DFT results

CuCo2O4 (I41/amd) | r2SCAN+U | electrons per atom (filled shells, Cu 3d): 9.2 | band centre from the valence band top (filled shells, Cu 3d): -3.49 eV | electrons per atom (filled shells, Co 3d): 7.2 | band centre from the valence band top (filled shells, Co 3d): -2.09 eV | electrons per atom (filled shells, O 2p): 5.0 | band centre from the valence band top (filled shells, O 2p): -3.68 eV